Reported measurements

GaRh (CsCl type, Pm-3m, Z = 1) by measurement -> conventional cell volume 27.27 Å³